DFT results

| Compound | Symmetry | System | Functional | Remark | Result | measured |
|---|---|---|---|---|---|---|
| hexagonal TaMo₂AlB₈ | P6/mmm | - | MS2 | doubtful: it includes the strain energy of another functional's geometry | heat of formation -0.30 eV per atom | - |
| ortho-II Ba₄Y₂Cu₆O₁₃ | - | - | r2SCAN | - | Ba-5d N(EF) per eV per Ba atom 0.039; Y-4d N(EF) per eV per Y atom 0.003; Cu-3d N(EF) per eV per Cu atom 0.45; O-2p N(EF) per eV per O atom 0.26 | - |
| KLuGeS3 | P21/m | - | r2SCAN+rVV10 shifted to the HSE06 gap | - | refractive index at 589 nm at 21° to the c axis 2.38; refractive index for 589 nm light polarised at an angle of 40° to the a-axis 2.64; real part of the refractive index for E ∥ b at 589 nm 3.30 | - |
| hexagonal Ti₄N₂PAs | P6̄m2 | - | HSE06 | - | heat of formation -1.47 eV per atom | - |
| tetragonal La₃YPd₁₂ | P4/mmm | - | r2SCAN | - | avg. Im ε_inter for λ from 800 to 2500 nm 1.1 | - |
| Fe3Al2Si4 | Cmcm | - | r2SCAN | - | volumetric mass density 5.06 g/cm^3; energy above the convex hull of competing phases 26 meV/atom; cohesive energy 4.68 eV per atom; DOS(EF) 0.17 per eV per atom | - |
| rock salt CsF | Fm3̄m | - | r2SCAN shifted to the HSE06 gap | - | static index of refraction (electronic only) 1.52; optical permittivity ε_opt 2.30; refractive index at a wavelength of 589 nm 1.53; Abbe value 78; direct absorption onset at α = 1 μm⁻¹ 7.82 eV; calculated absorption onset relative to the band gap 0.56 eV | refractive index 1.477 (cubic, single crystal, at 589 nm, 298 K), electronic permittivity 2.2 |
| tetragonal K₂CdGeTe₄ | I4̄2m | - | r2SCAN+rVV10 | - | volume per atom 32.7 Å³/atom | - |
| orthorhombic SrSeO₄ | Cmce | - | HSE06 | - | calculated minimum direct band gap 6.12 eV; calculated Eg (with SOC) 5.91 eV | - |
| (001)-oriented orthorhombic KSrNb₂O₆F surface | Immm | top layer K, then 2 O | r2SCAN | - | outward displacement of the outermost K atoms relative to the slab centre -0.38 Å | - |
| orthorhombic Rb₄Ag₂BiAs | Amm2 | - | HSE06 | - | calculated minimum direct band gap 1.57 eV; calculated Eg (with SOC) 1.33 eV; calculated minimum vertical band gap in the presence of SOC 1.40 eV | - |
| tetragonal SrAgGe₃ | I4mm | - | r2SCAN | - | bulk modulus K 64 GPa | - |
| monoclinic NaMo₂(PO₄)₃ | C2 | - | r2SCAN+U | - | electron density-of-states effective mass 5.4 m₀; conduction band effective density of states Nc at 300 K 3.1e+20 cm^-3; energy separation to the next conduction band of the same spin 0.02 eV; effective mass of a hole (m*h) 33 m₀; valence band DOS mass 14 m₀; valence-band effective DOS at 300 K 1.3e+21 cm^-3 | - |
| rhombohedral Sc₄Ru₂RhIn | R3̄m | - | r2SCAN | - | absorption cross section per unit volume of a small sphere in water from 400 to 700 nm 17 μm²/μm³; absorption cross section per unit volume of a small sphere in water from 700 to 1350 nm 5.8 μm²/μm³ | - |
| Na3SbTe3 | P213 | - | r2SCAN+rVV10 | - | elastic modulus c11 30.2 GPa; elastic modulus c12 12.6 GPa; elastic modulus c44 10.3 GPa | - |
| Ca5TiN4F2 | Amm2 | - | r2SCAN | - | first-neighbor distance r(Ti–N) 1.94 Å; first-neighbor distance r(Ca–N) 2.23 Å; first-neighbor distance r(Ca–F) 2.33 Å | - |
| monoclinic La(CN₂)Cl | P2₁/m | lanthanum interstitial | HSE06 | - | charge-state transition level (+3/+2) referenced to the VBM 2.99 eV; charge-state transition level (+3/+2) under the CBM 1.67 eV | - |
| rhombohedral La₃YRh₈ | R3m | - | r2SCAN | - | heat of formation -0.73 eV per atom | - |
| monoclinic Y₃Ir₂Si₄ | C2/m | - | r2SCAN | - | CIELAB lightness 73; a* value 5; CIE b* 8; CIE 1976 a,b chroma 9 | - |
| CaAu2Ga2 | P4/nmm | - | r2SCAN | - | calculated bandgap 0.00 eV | - |
| CaAgNiF6 | C2/c | - | r2SCAN+U | - | bulk modulus K 67 GPa | - |
| zinc blende SiGe | - | boron-on-germanium substitution paired with the germanium vacancy, atomically ordered alloy | HSE06 | B_Ge–v_Ge(-1) can rearrange into a lower defect; v_Ge(0) can rearrange into a lower defect | pair binding energy (B_Ge′ + V_Ge× → (B_Ge-V_Ge)′, isolated defects minus complex) 0.03 eV | - |
| monoclinic HgC₄N₂H₄Cl₂ | C2/m | - | HSE06 | - | calculated minimum direct band gap 3.75 eV; calculated Eg (with SOC) 3.45 eV; calculated minimum vertical band gap in the presence of SOC 3.71 eV | - |
| rhombohedral Sc₂SeS | R3m | - | r2SCAN | - | real part of the dielectric constant at a wavelength of 633 nm -5.5; imaginary part of the dielectric constant at a wavelength of 633 nm 8.7 | - |